First-principles data

- ZrMoGe4 (F222): DFT (r2SCAN) atomic volume 16.7 A^3/atom
- amorphous Ge24As10Sb8Te58: r²SCAN+rVV10 (remark: a learned potential made the glass) mass per unit volume 5.470 g/cm³, Young modulus 23.1 GPa, average coordination number 2.72, mean nearest-neighbour bond distance 2.694 Å, energy of formation ΔEf 0.0538 eV/atom
- Y4RuIr2 (R-3m): DFT (r2SCAN) DOS(EF) 0.46 per eV per atom
- Ta21Os8C18 (P-3): DFT (r2SCAN) formation energy from the elements -0.51 eV/atom
- LaIn5 (Immm): DFT (r2SCAN) 5d orbital population per La atom (occupied states) 2.4, band center ε_5d − EF of occupied La states -2.29 eV, 4f orbital population per La atom (occupied states) 0.2, band center ε_4f − EF of occupied La states -1.24 eV, 5s orbital population per In atom (occupied states) 1.2, band center ε_5s − EF of occupied In states -5.19 eV
- CdGa2Po4 (I-4): hybrid DFT (HSE06) theoretical minimum direct band gap 0.73 eV, theoretical band gap with SOC 0.00 eV
- TaNb2Mn3 (P4/mmm): AM05 (remark: doubtful: it includes the strain energy of another functional's geometry) formation energy from the elements -0.18 eV/atom
- Ca2ZnN2 (I4/mmm), temperature: 300, mass of: Zn, mass: 20.0: Boltzmann equation in r²SCAN, with Zn's mass set to 20 r2SCAN Boltzmann-transport lattice thermal conductivity κ_lat at 300 K, averaged over x, y and z, with the mass of one element artificially changed 13.02 W/mK, phonon thermal conductivity κph in the highest-κ direction at 300 K, from the Boltzmann equation with r2SCAN and a modified mass for one element 13.11 W/mK, smallest principal component of the lattice thermal conductivity tensor at 300 K from the Boltzmann transport equation with r²SCAN and a modified mass for one element 12.98 W/mK, κ_lat anisotropy ratio (max/min) at 300 K from the r2SCAN phonon BTE with mass substitution on a single element 1.01, isotopically pure average lattice thermal conductivity at 300 K (r2SCAN, BTE, one element's mass changed) 13.63 W/mK, mean phonon Γ/ω at 300 K (r2SCAN BTE, atomic mass of one species altered) 1.40 %